compound, symmetry, system, functional, remark, result
Ti8N9, I4/mmm, (110) surface, r²SCAN, -, specific surface energy 1.18 J m-2
monoclinic Co3 Ge4, C2/m, -, r²SCAN, -, elastic constant C46 16.5 GPa
rhombohedral As1 Ga1 S1 Zn1, R3m, -0.8% (0001) biaxial strain, r2SCAN+D3(BJ)-ATM, -, strain-induced change in total energy 1.442 meV atom⁻¹; direction-averaged in-plane stress σ_ip (positive for tension) -1.398 GPa
In3Al2N2P3, R3m, -, TM, doubtful: it includes the strain energy of another functional's geometry, formation energy -0.21 eV/atom